1. Rb2NaAsO4 (P21/m, No. 11): r²SCAN conduction-band effective mass 0.44 m0
2. ZrTi3S8 (R-3m, No. 166), under 6 GPa: HISS calculated smallest direct gap 0.395 eV
3. Nb3C (Cmcm, No. 63): PBEsol R(589 nm) 55.12 %, real part of the complex refractive index at 589 nm 3.637, k at 589 nm 3.304, real part of the complex refractive index at 193 nm 1.698, k at 193 nm 2.758
4. TaNbMoRh (F-43m, No. 216), Ir dopant on a Rh site, substituted fraction x = 1/8: LDA density of states within about 0.4 eV of the Fermi energy 0.906 states/eV per atom
5. ZnNiP4O12 (C2/c), (100) surface, ending in O (out of PO) over half a plane of Ni, O, P (out of PO) and O: r²SCAN+U m_loc of the uppermost Ni sites 1.59 μ_B
6. Sc2AgSi2 (P4/mbm, No. 127), (211) face: PBEsol surface energy 1.50 J/m2
7. La8(N3)N4F11 (C2/m, No. 12): r²SCANh volume 16.6 Å3/atom
8. AgCu2AsS4 (I-42m, No. 121), H at an interstitial site: r²SCAN with HSE06 band edges (remark: further charges may be stable) transition level (+1/−1) above E_v 0.66 eV, transition level (+1/−1) below E_c 0.53 eV
9. Chevrel-phase Mo3Se4, (11-20) face, top layer Se, then Se: r²SCAN vacuum work function 5.39 eV
10. Hf3Zr3TaN8 (R-3m, No. 166): r²SCAN V_zz at the Hf nucleus 4.06 ×10²¹ V/m², asymmetry parameter of the electric field gradient at Hf 0.23, magnitude of the Hf quadrupole coupling constant 331 MHz, Hf NQR frequency ν_NQR (highest line) 70.5 MHz, V_zz at the Zr nucleus -1.38 ×10²¹ V/m², asymmetry parameter of the electric field gradient at Zr 0.92
11. C4H4ClN3 (P21/c, No. 14): r²SCAN+rVV10 mean C Bader volume 8.3 Å³, mean H Bader volume 4.6 Å³, mean N Bader volume 16.1 Å³, mean Cl Bader volume 29.7 Å³
12. Ba3Te2Se (P-3m1), electrons: r²SCAN + SOC thermopower at room temperature for a doping level of 1e+18 cm⁻³ -492 uV/K, thermopower at room temperature for a doping level of 1e+19 cm⁻³ -297 uV/K, thermopower at room temperature for a doping level of 1e+20 cm⁻³ -122 uV/K, thermopower at room temperature for a doping level of 1e+21 cm⁻³ -30 uV/K